GGA-PBEsol predicts that CuPr2S4 [I4/mmm, tetragonal] has a unit-cell volume of 281.9 Å³, a number of formula units Z of 2 and a volume per atom of 20.14 Å³.

GGA-PBEsol gives PtIrCo6 [P4/mmm, tetragonal] a unit cell volume (8 atoms) of 92.03 Å³ and a volume per atom of 11.50 Å³.

GGA-PBE predicts that α-gallium germanium telluride has a volume of the unit cell (hexagonal axes, Z = 6) of 558.7 Å³ and a volume per atom of 31.04 Å³.

r²SCAN gives Ga3MoSc2 [R-3m, rhombohedral] a unit cell volume (hexagonal axes, 18 atoms) of 315.2 Å³.

DFT-LDA gives Kr (krypton) [Im-3m, cubic] a unit cell volume of 77.27 Å³ and a number of atoms in the cell of 2.

r²SCAN predicts that ZrHfLa4O10 [Amm2, orthorhombic] has a unit cell volume of 562.4 Å³, a number of atoms in the cell of 32 and a volume per atom of 17.57 Å³.

SevenNet-0 (machine-learned potential) gives Co3RuSi8 [R-3m, rhombohedral] a unit cell volume (hexagonal axes) of 483.1 Å³ and a number of formula units Z of 3.

DFT-LDA predicts that CsSnBr3 (cesium tin bromide) [I4/mcm, tetragonal] has a unit cell volume (Z = 4) of 723.2 Å³.